LDA gives Na2YAgI2Br4 (space group P1, #1) a hole mass (harmonic mean over directions) of 1.012 m_e.

r²SCAN shifted to the HSE06 gap predicts that Ba2UO5 (space group C2/c) has a refractive index at 589 nm (along c) of 1.93, a refractive index at 589 nm (along b) of 1.98 and a refractive index at 589 nm (perpendicular to the bc plane) of 2.01.

r²SCAN+U+rVV10 gives WICl3 (space group C2/m, #12) a field gradient Vzz (W) of 31.9 ×10²¹ V/m², a field gradient's asymmetry (W) of 0.64, a field gradient Vzz (I) of -54.6 ×10²¹ V/m², a field gradient's asymmetry (I) of 0.30, a quadrupole coupling size (I) of 908 MHz and a highest NQR line (I) of 268 MHz.

PET-OMat-S (machine-learned potential) gives Ca2Pd2Sn3Pb (space group Cm, #8) a volume of 24.4 Å³ per atom.

r²SCAN+U+rVV10 predicts that TiBrCl (space group Pmn21, #31) has a layer thickness between outermost nuclei of 3.11 Å, a layer spacing in the crystal of 6.07 Å and a shortest contact between layers of 3.79 Å.

GGA-PBEsol predicts that Y3Sc2Ga2N7 (space group R-3m) has a lowest optical phonon at the zone centre (negative if imaginary) of 58.28 cm⁻¹.

r²SCAN gives AgCoS2 (space group R-3m, #166) a field gradient Vzz (Ag) of -20.3 ×10²¹ V/m², a field gradient's asymmetry (Ag) of 0.00, a field gradient Vzz (Co) of 3.51 ×10²¹ V/m², a field gradient's asymmetry (Co) of 0.00, a quadrupole coupling size (Co) of 35.6 MHz and a highest NQR line (Co) of 7.63 MHz.

r²SCAN predicts that Cu7P12S9Br7 (space group P63mc, #186) has a volume of 22.8 Å³ per atom.

r²SCAN+rVV10 gives K2SiP2 (space group Ibam) an electrons per atom (filled shells, K 3p) of 6.0, a band centre from the valence band top (filled shells, K 3p) of -14.61 eV, an electrons per atom (filled shells, Si 3p) of 2.5, an electrons per atom (filled shells, P 3p) of 4.2 and a band centre from the valence band top (filled shells, P 3p) of -2.26 eV.

r²SCAN+rVV10 predicts that Ir(SH)S (space group R3m) has a mean electron effective mass of 0.50 electron masses.

r²SCAN gives Mg4TaRh5 (space group P4/mmm, #123) a unscreened plasma energy of free electrons of 4.00 eV, a least unscreened plasma energy over polarisations of 3.47 eV, a lowest plasmon of 15.08 eV, a plasmonic quality −ε1/ε2 at 633 nm of 0.22, a sunlight absorbed by an opaque piece of 39 % and a daylight through a 10 nm film of 29 %.

HSE gives GdScO3 (space group R-3c, #167) a theoretical band gap of 5.47 eV.

GGA-PBEsol gives CaRuBN (space group P4/nmm) a density of states within about 0.4 eV of the Fermi level of 0.517 states/eV per atom.

r²SCAN gives ZnMnAlS4 (space group Imma, #74) (at a temperature of 300 K) (remark: metallic, and in good metals electrons carry most of the heat; the lattice part leaves out scattering by electrons, so may be too high) a lattice thermal conductivity of 7.7 W/(m K), an isotopically pure lattice thermal conductivity of 7.7 W/(m K), a lattice thermal conductivity in 100 nm grains of 4.3 W/(m K), a lattice thermal diffusivity of 3.8 mm²/s, an isochoric heat capacity of 2.03 MJ/(m³ K) and a heat capacity weighted anharmonic linewidth percent of frequency of 1.9.

r²SCAN+rVV10 gives Ag4Br2Cl2F (space group C2/m, #12) a states at the Fermi level per eV per atom of its element (Ag 4d) of 0.70, a states at the Fermi level per eV per atom of its element (Br 4p) of 1.05, a states at the Fermi level per eV per atom of its element (Cl 3p) of 0.70 and a states at the Fermi level per eV per atom of its element (F 2p) of 0.17.

GGA-PBEsol gives the Fe_Pt defect (site 3 of 3) in TiVPt3Si5 (space group P3m1, #156) (site fraction 1/9) a density of states within about 0.4 eV of the Fermi level of 0.507 states/eV per atom.

r²SCAN predicts that Ba3Sr3Ca8 (space group C2/m) has a magnetisation of 0.013 T.

r²SCAN gives K2MgF4 (space group I4/mmm) a highest phonon frequency of 552 cm-1, a highest longitudinal phonon frequency at gamma of 552 cm-1, a mean phonon frequency of 238 cm-1, a Debye temperature of the mean phonon frequency of 457 K, a widest phonon gap of 0 cm-1 and a zero point energy of 44.3 meV/atom.

PET-OMat-S (machine-learned potential) gives PdNi2Al (space group P4/mmm, #123) a lowest optical phonon at the zone centre (negative if imaginary) of 145.8 cm⁻¹.

r²SCAN predicts that Ca2Ni2Cu (space group Immm, #71) (remark: metallic, and in good metals electrons carry most of the heat) has an electronic thermal conductivity by Wiedemann Franz at 300 K of 49 W/(m K), a bulk over shear modulus of 2.13, a longitudinal sound speed of 4.86 km/s, a transverse sound speed of 2.61 km/s, a mean sound speed of 2.92 km/s, a Debye temperature of 330 K and a minimum lattice thermal conductivity of 0.81 W/(m K).

r²SCAN with HSE06 band edges predicts that the H_i defect in Al2Si2O7 (space group C2/c, #15) (at the chemical potential limit most favorable to the defect) has a formation energy with Fermi level in mid gap of 1.34 eV.

r²SCAN+rVV10 gives Y8CTe3Se3 (space group R-3m, #166) a plasma frequency of 2.46 eV, a rms Fermi velocity of 3.66 ×10⁵ m/s, a resistivity times mean free path of 31.6 ×10⁻¹⁶ Ω m², a lowest plasma frequency of 1.91 eV, a highest plasma frequency of 2.69 eV and a resistivity times mean free path along best axis of 26.6 ×10⁻¹⁶ Ω m².

r²SCAN gives MgPd2Sb (space group P63/mmc, #194) a mean Bader charge (Mg) of 1.60 e, a mean Bader charge (Pd) of -0.80 e and a mean Bader charge (Sb) of 0.00 e.

r²SCAN predicts that K3Cu2O4 (space group Cmcm, #63) (at a temperature of 300 K) has a cubic forces at classical thermal displacements percent of harmonic of 21, a four phonon percent of heat carrying phonons scattering of 10 and a tunnelling percent of conductivity of 13.

phonons at Γ and the response to a field (r²SCAN+rVV10) gives Tl2InGaTe4 (space group I-42m, #121) (temperature: 600, bands: hse06, carriers: electrons, doping: 19) a static permittivity, as AMSET was given it of 29.8 and a polar phonon's effective energy of 9 meV.

r²SCAN predicts that SrCaZnP2 (space group Cmc21) has a rms displacement along one axis at 0 K (Sr) of 0.043 Å, a rms displacement along one axis at 0 K (Ca) of 0.054 Å, a rms displacement along one axis at 0 K (Zn) of 0.049 Å and a rms displacement along one axis at 0 K (P) of 0.053 Å.

r²SCAN+rVV10 with HSE06 band edges predicts that the F_S defect in orthorhombic SnS (space group Pnma, #62) (at the chemical potential limit most favorable to the defect) (remark: further charges may be stable) has a formation energy with Fermi level at valence band top (charge +1) of 0.27 eV, a formation energy with Fermi level at valence band top (charge 0) of 1.35 eV and a formation energy with Fermi level at valence band top (charge -1) of 2.26 eV.

r²SCAN predicts that Hg2GeSiAs4 (space group I-4, #82) has a net magnetic moment of 0.00 μB per atom.

rVV10+SOC gives SnVS2Se2 (space group P-3m1, #164) a net magnetic moment of 0.17 μB per atom.

r²SCAN predicts that BaPd4Zn8 (space group I4/mmm, #139) has an absorption of a small sphere in water (400 to 700 nm) of 23 μm²/μm³ and an absorption of a small sphere in water (700 to 1350 nm) of 4.1 μm²/μm³.

r²SCAN+U gives MgNiCo3O8 (space group R-3m, #166) an other spins edge below the valence band top of 0.29 eV and an other spins edge above the conduction band bottom of 0.14 eV.

HSE06 + spin-orbit coupling gives MgZrPt2Sb2 (space group I-42d, #122) a undoped Seebeck coefficient with scattering by density of states (300 K) of -174 μV/K, a undoped Seebeck coefficient with scattering by density of states (600 K) of -69 μV/K and a undoped Seebeck coefficient with scattering by density of states (900 K) of 7 μV/K.